Calculated properties

| Compound | Space group | Case | Theory | Remark | Result | measured |
|---|---|---|---|---|---|---|
| MgNiIn | No. 11 | - | DFT (r2SCAN) | - | average Bader volume per Mg atom 7.6 Å^3; average Bader volume per Ni atom 22.9 Å^3; average Bader volume per In atom 26.4 Å^3 | - |
| FeIrNi$_{6}$ | No. 123 | - | hybrid DFT (HSE06) | - | magnetization M 1.23 μB per atom | - |
| Mn5Si3-type Zr$_{5}$Si$_{3}$ | No. 193 | at 600 K | DFT (r2SCAN) | metallic, and in good metals electrons carry most of the heat; by r2SCAN, their part is 19 W/(m K) at 300 K; the lattice part leaves out scattering by electrons, so may be too high | lattice thermal conductivity 6.7 W m-1 K-1; isotopically pure lattice thermal conductivity 7.0 W m-1 K-1; lattice thermal conductivity at a grain size of 100 nm 4.3 W m-1 K-1; thermal diffusivity α (lattice only) 3.2 mm²/s; C$_{V}$/V 2.09 MJ/(m³ K); heat-capacity-weighted phonon–phonon linewidth in per cent of frequency 1.7 | - |
| BaCu$_{2}$P$_{2}$Se$_{6}$ | No. 2 | - | r²SCAN+rVV10 | - | hole mass along an axis tilted 13° from [111] 1.2 m₀; hole mass along an axis tilted 8° from [1$\bar{1}$1] 2.9 m₀; hole mass along an axis tilted 12° from [10$\bar{1}$] 3.1 m₀ | - |
| SiGe5N8 | Cc | - | DFT (r2SCAN) | - | cell volume per atom 12.0 A^3/atom | - |
| melilite-type Sr$_{2}$MnSi$_{2}$O$_{7}$ | - | - | r²SCAN+U | - | largest atomic magnetic moment 4.05 Bohr magnetons; volume magnetization μ$_{0M}$ 0.00 T; energy by which FM order is favored over the best competing order -2 meV per magnetic atom | - |
| Sr$_{2}$CdCl$_{6}$ | No. 14 | - | r²SCAN + spin-orbit coupling | - | spin splitting ΔE$_{VB}$ 0.00 meV; spin-splitting parameter α of the valence band 0.00 eV Å; SOC-induced conduction-band spin splitting 0.00 meV; conduction-band spin-splitting coefficient α 0.00 eV Å | - |
| CsLaIn$_{2}$Br$_{6}$ | No. 146 | - | hybrid DFT (HSE06) | - | computed bandgap energy 3.81 eV | - |
| SrAg$_{2}$PdCl$_{6}$ | No. 1 | - | r²SCAN+rVV10 | - | average electron effective mass 3.30 m₀ | - |
| CaLu7Nb8C16 | P-1 | - | DFT (r2SCAN) | - | bulk modulus B$_{0}$ 213 GPa | - |
| SnS$_{2}$ | No. 166 | +3% uniaxial strain along [1-100] | HSE06+D3(BJ) | - | computed direct band gap 2.479 eV; total energy per atom referenced to zero strain 7.644 meV/atom; uniaxial normal stress (compression negative) 3.704 GPa | unstrained SnS2 (CdI2 type (C6), P-3m1): smallest direct gap = 2.88 eV (direct transition, optical absorption) |
| Gd$_{3}$YAu$_{4}$ | No. 25 | - | DFT (r2SCAN) | - | ⟨q$_{Bader}$⟩(Gd) 1.58 e; ⟨q$_{Bader}$⟩(Y) 1.74 e; ⟨q$_{Bader}$⟩(Au) -1.62 e | - |
| Mg2CdZn2Te5 | I-4m2 | Co on Mg's site, in the growth that favours it most | r²SCAN+rVV10 with HSE06 band edges | - | formation energy in the 0 charge state with the Fermi level at the valence band maximum 0.49 eV; formation energy in the -1 charge state with the Fermi level at the valence band maximum 2.19 eV | - |
| Zr$_{2}$PdCu$_{2}$ | No. 127 | - | DFT (r2SCAN) | - | bandwidth of hyperbolic dispersion 0.00 eV; average interband contribution to Im(ε) in the 800–2500 nm range 30 | - |
| MgCdZnS3 | Imm2 | - | DFT-PBEsol | - | one-third of the trace of the high-frequency dielectric tensor 5.420; n$_{avg}$ (long-wavelength limit, mean over directions) 2.328 | - |
| RuGa$_{3}$ | No. 136 | valence-band holes | r²SCAN + spin-orbit coupling | The undoped crystal's own electrons and holes change the coefficient by 10 μV/K or more up to 10¹⁸ per cm³ at 600 K and up to 10¹⁹ at 900 K, and the second set's often at heavier doping and lower temperature too. Those values hang on the gap, and on giving electrons and holes the same relaxation time. HSE06 gives these bands a gap of 0.80 eV | thermopower S with 1e+18 carriers/cm³ at 600 K 509 uV/K; thermopower S with 1e+19 carriers/cm³ at 600 K 386 uV/K; thermopower S with 1e+20 carriers/cm³ at 600 K 202 uV/K; thermopower S with 1e+21 carriers/cm³ at 600 K 92 uV/K | - |